Within HSE12s, Br incorporated on the F sublattice (Br(F)) in tetragonal Rb₂ScAgF₆ in I4/mmm, tetragonal (1 in 18) is found to have a computed largest spacing between adjacent energy levels near the Fermi level of 4.802 eV and a computed gap between the highest occupied and lowest unoccupied levels of 4.802 eV.

Bi substituting for Zn (site 1 of 3) in Hg2Zn5Te7 in I-4m2 (1 in 10) was studied in GGA-PBEsol, where its computed largest spacing between adjacent energy levels near the Fermi level equals 0.380 eV and its computed gap between the highest occupied and lowest unoccupied levels equals 0.000 eV.

A neutral Hf vacancy (V(Hf)) (site 3 of 4) in trigonal Hf₄SnS₇Se₃ in P3m1, trigonal (45-atom cell) was studied in HSE06+D3(BJ), where its computed largest spacing between adjacent energy levels near the Fermi level equals 1.212 eV and its computed gap between the highest occupied and lowest unoccupied levels equals 1.212 eV.

Within HSE, Te incorporated on the S sublattice (Te(S)) (next to 6 Mg) in hexagonal MgPbSSe in P6̄m2, hexagonal (1 in 8) is found to have a computed largest spacing between adjacent energy levels near the Fermi level of 1.189 eV and a computed gap between the highest occupied and lowest unoccupied levels of 1.189 eV.

Within HSE, In incorporated on the Cu sublattice (In(Cu)) in stannite-type Cu₂ZnGeSe₄ (1 in 10) (remark: doubtful) is found to have a computed largest spacing between adjacent energy levels near the Fermi level of 0.398 eV. As measured, undoped Cu2ZnGeSe4 (phase not stated) has a band gap of 1.6 eV (direct).

Within HSE06+D3, neutral Se on the Hf site (Se(Hf)) in monoclinic ordered Hf₀.₅Zr₀.₅SSe in P2₁/m, monoclinic (24-atom cell) is found to have a computed largest spacing between adjacent energy levels near the Fermi level of 1.461 eV and a computed gap between the highest occupied and lowest unoccupied levels of 1.461 eV.

Within r²SCAN+D3(BJ)-ATM, a neutral Te vacancy (V(Te)) (site 2 of 8) in monoclinic ordered Cd₀.₁₂₅Hg₀.₁₂₅Zn₀.₇₅Te in Cm, monoclinic (32-atom cell) is found to have a computed largest spacing between adjacent energy levels near the Fermi level of 1.186 eV and a computed gap between the highest occupied and lowest unoccupied levels of 1.186 eV.